Simulation summary

Calculations on MgAlBO4 (#62) with r2SCAN yield a c_v at 298 K of 0.822 J g⁻¹ K⁻¹.
Calculations on Sc2S3 (#164) with r²SCAN+rVV10 yield a c_v at 298 K of 0.598 J g⁻¹ K⁻¹.
Calculations on vacancy-ordered double perovskite Cs2PtI6 with r²SCAN+rVV10 yield a c_v at 298 K of 0.181 J g⁻¹ K⁻¹.
With r2SCAN, we obtain for β-Li2SnO3 a c_v at 298 K of 0.644 J g⁻¹ K⁻¹.
Calculations on Sr6Sc2Al4O15 (#5) with r2SCAN yield a c_v at 298 K of 0.537 J g⁻¹ K⁻¹.
Calculations on MgSb2S4 (#12) with r²SCAN+rVV10 yield a c_v at 298 K of 0.405 J g⁻¹ K⁻¹.
With r2SCAN, we obtain for Na5AmO6 (C2/m) a c_v at 298 K of 0.545 J g⁻¹ K⁻¹.
Calculations on LaBiS3 (#11) with r²SCAN+rVV10 yield a c_v at 298 K of 0.265 J g⁻¹ K⁻¹.